DFT results

Calculations on Al8Cu4Y(101) surface in I4/mmm (top layer Al, then Cu2Al2 and, on the other side, top layer Al, then YCu2Al2) with r2SCAN yield an average surface energy of 1.24 J m-2 and an average of the principal surface stresses (mean of both faces, tension positive) of 1.9 N/m.

With r2SCAN, we obtain for Ag3Ca6Ge5(20-1) surface in Cm (top layer CaAg, then Ca and, on the other side, top layer Ca, then CaGe, Ca and Ge) an average surface energy of 0.61 J m-2 and an average of the principal surface stresses (mean of both faces, tension positive) of 0.6 N/m.

With r2SCAN, we obtain for Ta2P(110) surface in Pnnm (top layer Ta2P, then Ta and, on the other side, top layer P, then Ta) an average surface energy of 2.44 J m-2 and an average of the principal surface stresses (mean of both faces, tension positive) of 2.2 N/m.

Calculations on the (101) surface of Mn3Co4Al in I4/mmm (ending in Co over Al and, on the other side, ending in Mn over Co, Mn, Co and Mn) with r2SCAN yield an average surface energy of 2.65 J m-2 and an average of the principal surface stresses (mean of both faces, tension positive) of -1.1 N/m.

With r2SCAN, we obtain for the (001) surface of Zr7P4 in C2/m (ending in Zr over Zr and P) an average surface energy of 1.69 J m-2 and an average of the principal surface stresses (mean of both faces, tension positive) of 3.3 N/m.

With r2SCAN, we obtain for the (10-11) surface of CeAuCd in P-62m (ending in Cd over Ce and, on the other side, ending in Ce over Cd) an average surface energy of 0.97 J m-2 and an average of the principal surface stresses (mean of both faces, tension positive) of 0.7 N/m.

With r2SCAN, we obtain for Ni4Co3(001) surface in I4/mmm (top layer Ni, then Co and Co and, on the other side, top layer Ni, then Co and Ni) an average surface energy of 2.51 J m-2 and an average of the principal surface stresses (mean of both faces, tension positive) of 1.5 N/m.

Calculations on AgTiO5As(11-1) surface in C2/c (top layer Ag, then O and, on the other side, top layer O, then Ti) with r2SCAN yield an average surface energy of 0.72 J m-2, an occupied surface-state energy relative to the VBM of 0.52 eV and an average of the principal surface stresses (mean of both faces, tension positive) of 0.5 N/m.

Calculations on Ga4BaSe7(011) surface in Pc (top layer Ga, then Ga and Se and, on the other side, top layer BaSe, then Ga) with r2SCAN+rVV10 yield an average surface energy of 0.62 J m-2 and an average of the principal surface stresses (mean of both faces, tension positive) of 0.3 N/m.

Calculations on the (01-12) surface of Ti8C5 in R-3m (ending in Ti4C3 over Ti4C2 and, on the other side, ending in Ti4C2 over Ti4C3) with r2SCAN yield an average surface energy of 2.08 J m-2 and an average of the principal surface stresses (mean of both faces, tension positive) of 2.2 N/m.

With r2SCAN, we obtain for In2Zr5C3(0001) surface in R-3m (top layer Zr, then C and, on the other side, top layer In, then Zr and C) an average surface energy of 1.70 J m-2 and an average of the principal surface stresses (mean of both faces, tension positive) of 1.9 N/m.

Calculations on PtNi3Si4(100) surface in Pm (top layer Si, then NiPt, Si and Si and, on the other side, top layer Si, then 2 Ni) with r2SCAN yield an average surface energy of 2.16 J m-2 and an average of the principal surface stresses (mean of both faces, tension positive) of 2.2 N/m.

Calculations on the (110) surface of cubic Laves phase YCo2 in Fd-3m (ending in YCo over Co and, on the other side, ending in Co over YCo) with r2SCAN yield an average surface energy of 1.63 J m-2 and an average of the principal surface stresses (mean of both faces, tension positive) of 1.1 N/m.

Calculations on Pd5La3Si(011) surface in Imma (top layer 2 Pd, then LaPd2 and, on the other side, top layer LaPd2, then LaSi) with r2SCAN yield an average surface energy of 1.24 J m-2 and an average of the principal surface stresses (mean of both faces, tension positive) of 0.6 N/m.

Calculations on Ru3Ta(110) surface in Pm-3m (top layer TaRu, then 2 Ru and, on the other side, top layer 2 Ru, then TaRu) with r2SCAN yield an average surface energy of 2.80 J m-2 and an average of the principal surface stresses (mean of both faces, tension positive) of 2.2 N/m.

Calculations on Sn4AuRh2(01-12) surface in R-3m (top layer Rh, then Sn and, on the other side, top layer Sn, then Au) with r2SCAN yield an average surface energy of 1.09 J m-2 and an average of the principal surface stresses (mean of both faces, tension positive) of 0.7 N/m.